Computed values

At the r²SCAN level, orthorhombic TiAg2SrS4 in I222, no. 23 shows a bulk elastic modulus of 46 GPa.
At the r²SCAN level, cubic MnMoTa2 in Fm-3m, no. 225 shows a mean Ta Bader volume of 15.2 Å³, a mean Mo Bader volume of 17.6 Å³ and a mean Mn Bader volume of 14.0 Å³.
According to r²SCAN, monoclinic Ga4Mn3 in C2/m, no. 12 has a worst-axis resistivity scaling figure of merit ρ_0 × λ of 38.2 ×10⁻¹⁶ Ω m².
According to r²SCAN, orthorhombic PtSc4GeO in Cmcm, no. 63 has a Ge 4p electron count per atom (filled states) of 3.5, a germanium 4p band centre (filled states only, Fermi level at zero) of -2.39 eV, an O 2p electron count per atom (filled states) of 4.9 and an oxygen 2p band centre (filled states only, Fermi level at zero) of -6.62 eV.